First-principles data

crystal & symmetry & system & theory & remark & surface formation energy [J/m^2] \\
\hline
PrCr2Si2C & P4/mmm & (001) surface, another cut & DFT-r2SCAN & - & 1.60 \\
CsInVCl6 & P312 & (11-20) surface, 6.5 Å film & DFT-PBEsol & not the ground state & 0.23 \\
RbSb2Se4 & P-1 & (110) surface & r2SCAN+rVV10 & - & 0.31 \\
TiWRe & Cmcm & (021) slab & DFT-r2SCAN & - & 3.51 \\
CaNi$_3$O$_4$ & Pm$\bar{3}$n & (111) slab, terminated by a half layer of Ca over Ni$_3$O$_4$ & r2SCAN+U & - & 1.74 \\
Si$_7$C & P$\bar{4}$3m & (311) slab & DFT-r2SCAN & - & 1.32 \\
BaMgGe & P2$_1$3 & (110) slab, 10.2 Å film & DFT-r2SCAN & - & 0.61 \\
perfluoropentacene & C2/m & (201) slab & r2SCAN+rVV10 & - & 0.16 \\